Computed values

[hybrid DFT (HSE06)] Pd2CuAgSn8 (#139): cell volume = 558.9 Å³, number of formula units Z = 2
[DFT (r2SCAN)] Cs4Mg2Cd2Sb3As (#42): conventional cell volume = 1707 Å³, number of formula units Z = 4
[DFT (r2SCAN)] Ce3V2N7 (#139): conventional cell volume (24 atoms) = 286.1 Å³, volume per atom = 11.92 Å³
[DFT (PBEsol)] Pb8Se3S5 (P2/m): cell volume = 427.8 Å³, number of atoms in the cell = 16